DFT results

At the r²SCAN with HSE06 band edges level, Zn vacancy in AgZnPS4 (space group Pna21) (remark: further charges may be stable) shows a (0/−) level relative to the valence band maximum of 1.07 eV, a (0/−) level's depth below the conduction band minimum of 2.33 eV, a (−/2−) level relative to the valence band maximum of 1.11 eV and a (−/2−) level's depth below the conduction band minimum of 2.29 eV. At the hybrid DFT (HSE06) level, Cu2MgSnSe4 (space group I-42m) shows a ΔEf of -0.66 eV per atom. According to hybrid DFT (HSE06), C13H16O3 (space group P21) has a computed energy band gap of 4.88 eV. According to DFT (r2SCAN), MgNbRuRh (space group F-43m) has an average Bader charge of Mg of 1.59 e, an average Bader charge of Nb of 1.25 e, an average Bader charge of Ru of -1.36 e and an average Bader charge of Rh of -1.48 e. According to DFT (r2SCAN), Ca2Ge2O6(O2) (space group P1) (remark: the magnetic order is undecided) has a total magnetic moment per atom of 0.03 μ_B/atom. At the r²SCAN+rVV10 level, BaPdScSe3 (space group Pnma) (remark: metallic, and in good metals electrons carry most of the heat) shows a ratio of bulk modulus to shear modulus of 1.97, a speed of sound (longitudinal) of 3.86 km s⁻¹, a transverse acoustic velocity of 2.12 km s⁻¹, a Debye sound velocity vD of 2.37 km s⁻¹, a ΘD of 242 K and a glass limit of κ_lat of 0.53 W/(m K). At the DFT (r2SCAN) level, KSc2F7 (110) (space group Cmmm) (remark: perhaps lowered by a distortion) shows a surface energy per unit area of 1.22 J m⁻². According to DFT (r2SCAN), AgSiF6 (space group P-1) has a frequency of the lowest Γ-point optical mode (negative values denote imaginary frequencies) of 92.52 cm-1.